First-principles data

[r2SCAN] Ta-Nb-V compound Ta4Nb3V (space group No. 123): mean atomic volume = 17.6 Å^3/atom
[r2SCAN+SOC] CsHS3 (space group No. 4): ΔEf = -0.58 eV/atom